Calculated properties

[MACE-MPA-0 (machine-learned potential)] Ta₂Ru [P4/mmm, no. 123]: unit cell volume (6 atoms) = 100.5 Å³
[HSE12s] Mg₄IrPdIn₂ [P-6m2, no. 187]: cell volume = 156.1 Å³, number of formula units Z = 1
[PET-OMAD-S (machine-learned potential)] RuCuAl₄ [I422, no. 97]: unit cell volume (Z = 2) = 180.9 Å³
[SG4] Ca₂RhAuN [P4/mmm, no. 123]: unit cell volume (5 atoms) = 92.44 Å³
[r2SCAN] V₅MoSi₂ [P-4m2, no. 115]: conventional cell volume (8 atoms) = 104.6 Å³
[PET-OMat-S+D3(BJ) (machine-learned potential)] ordered Hf₀.₅Zr₀.₅S₂ [P1, no. 1]: volume of the conventional unit cell = 519.9 Å³, number of atoms in the cell = 24
[WC] fcc CoH: unit cell volume (Z = 4) = 49.26 Å³, volume per atom = 6.157 Å³
[LDA] LaYTe₆ [Amm2, no. 38]: volume of the unit cell (16 atoms) = 480.0 Å³
[r2SCAN+rVV10] SrUP2S8 [P42/mbc]: unit-cell volume (Z = 4) = 1162 Å³, volume per atom = 24.21 Å³
[PBE+D3(BJ)] AlGa₃Te₂Se₂ [Cm, no. 8]: conventional cell volume = 868.9 Å³, number of formula units Z = 4
[PET-OMat-S (machine-learned potential)] Na₂AcYTeS₃ [Pm, no. 6]: cell volume = 219.8 Å³, number of formula units Z = 1
[PBEsol] BaMoS₄ [I4₁/a, no. 88]: volume of the unit cell (Z = 4) = 655.5 Å³